compound, symmetry, system, theory, remark, result, measured
Mn2SnS4, Cmmm, "(201) surface, Mn2SnS4-terminated, with Mn2SnS4 beneath", DFT (r2SCAN), -, local moment on the manganese atoms nearest the surface 4.22 μ_B, -
K3Yb(PO4)2, C2/m, -, DFT (r2SCAN), -, per-atom electron population of the occupied P(3p) states 1.1; occupied P 3p band centre relative to the VBM -4.94 eV; per-atom electron population of the occupied O(2p) states 5.1; occupied O 2p band centre relative to the VBM -2.63 eV, -
Sr2CoGaO5, Cmc21, -, r2SCAN+U, -, per-atom electron population of the occupied O(2p) states 5.1; occupied O 2p band centre relative to the VBM -2.06 eV, -
BiFe2InO6, R3, -, r2SCAN+U, -, magnetization M 0.00 μB/atom, -
Mg2Ir3Sb, P-3m1, "neutral magnesium monovacancy, Mg-rich", DFT (r2SCAN), -, formation energy before geometry optimization 2.03 eV; ΔM_tot 0.0 μ_B, -
HfV2H4, I41/a, -, DFT (r2SCAN), -, V_zz(Hf) 1.76 ×10²¹ V/m²; electric field gradient asymmetry η at the hafnium nucleus 0.00; magnitude of the Hf quadrupole coupling constant 144 MHz; highest NQR transition frequency for Hf 30.8 MHz; V_zz(V) -5.87 ×10²¹ V/m²; electric field gradient asymmetry η at the vanadium nucleus 0.19, -
Na3Cd3OsO8, R-3m, -, DFT (r2SCAN), -, magnetic moment at the Os site 0.49 μ_B, -
Ba3CrNp2O9, P-3m1, -, DFT (r2SCAN), -, hole eff. mass (ab plane) 4.7 mₑ; effective hole mass along the crystallographic c axis 11 mₑ, -
α-VTeO4, -, -, r2SCAN+U+rVV10, -, average Bader charge of V 2.15 e; average Bader charge of Te 2.44 e; average Bader charge of O -1.15 e, -
chalcopyrite BeGeAs2, -, "antisite arsenic on the germanium sublattice, in the growth that favours it most", r2SCAN with HSE06 band edges, -, formation energy E_f of the defect with charge +1 for a Fermi level at the top of the valence band 0.19 eV; formation energy E_f of the defect with charge 0 for a Fermi level at the top of the valence band 0.94 eV, -
CdI3, C2, -, DFT (LDA), doubtful: it relaxed to a cell whose proportions differ from the given one's by over 8%, atomic volume 36.8 Å³/atom, -
Ca3Cr2H12, P-3m1, -, r2SCAN shifted to the HSE06 gap, -, n_o(589 nm) 2.04; refractive index for 589 nm light polarised parallel to the c-axis 2.05, -
Mg2ZnRuO6, R3, -, DFT (r2SCAN), -, atomic volume 10.4 Å³/atom, -
MnFe2SnC, C2/m, -, DFT (r2SCAN), -, DOS at E_F with SOC 0.29 per eV per atom, -
Ta2CuAu, P4mm, -, DFT (r2SCAN), -, plasma energy 6.21 eV; root mean square (RMS) electron velocity on the Fermi surface 6.08 ×10⁵ m/s; electrical resistivity times electron MFP 8.51 ×10⁻¹⁶ Ω m²; minimum unscreened plasma frequency 4.99 eV; ħω_p (max) 6.73 eV; electrical resistivity times electron mean free path (ρ·λ) for transport along the best axis 6.93 ×10⁻¹⁶ Ω m², -
Mn3CoPtNi7, Pmm2, -, PET-OMat-S (machine-learned potential), without LO-TO splitting, ω_max(Γ) 279 cm^-1, -
ScZrGe, P4/nmm, -, DFT (r2SCAN), -, Im ε_inter at ħω = 0.5 eV 35; Im ε_inter at ħω = 0.75 eV 26; Im ε_inter at ħω = 1 eV 26; Im ε_inter at ħω = 1.25 eV 25; Im ε_inter at ħω = 1.5 eV 22; Im ε_inter at ħω = 2 eV 20, -
SrCO3, Ama2, -, hybrid DFT (HSE06), -, unit-cell parameter a 8.900 Å; b-axis length 6.841 Å; lattice parameter c 4.748 Å; ρ_calc 3.392 g/cm³; average nearest-neighbour interatomic distance 1.527 Å, "SrCO3 (orthorhombic, Pnma): density 3.785 g/cm³"
La4Rh2Zn5, P2/m, -, DFT (r2SCAN), -, Im ε_inter at ħω = 0.5 eV 97; Im ε_inter at ħω = 0.75 eV 62; Im ε_inter at ħω = 1 eV 37; Im ε_inter at ħω = 1.25 eV 28; Im ε_inter at ħω = 1.5 eV 24; Im ε_inter at ħω = 2 eV 16, -
CaTl3, Pm-3m, "(311) surface, 7.2 Å film", DFT-PBEsol, -, D(E) averaged from about 0.2 eV below to about 0.2 eV above E_F 0.648 states/eV per atom, -
LaY2ScS4, P2/m, -, DFT (r2SCAN), -, real relative permittivity (n² − k²) at 633 nm -5.2; ε″(633 nm) 2.2, -
Na3Mg2SbSe6, C2/m, -, DFT (r2SCAN), -, effective mass of electrons 0.83 mₑ, -
Cs2CO3, P21/c, -, DFT (r2SCAN), -, K/G 2.42; longitudinal elastic wave velocity (v_l) 2.86 km s⁻¹; v_t 1.48 km s⁻¹; Debye sound velocity v_D 1.65 km s⁻¹; Debye temperature 178 K; glass limit of κ_lat 0.42 W/m·K, -
Y3PtZn3Si2, P-62m, -, DFT (r2SCAN), -, plasma energy 2.78 eV; root mean square (RMS) electron velocity on the Fermi surface 3.57 ×10⁵ m/s; electrical resistivity times electron MFP 25.9 ×10⁻¹⁶ Ω m²; minimum unscreened plasma frequency 2.72 eV; ħω_p (max) 2.90 eV; electrical resistivity times electron mean free path (ρ·λ) for transport along the best axis 25.8 ×10⁻¹⁶ Ω m², -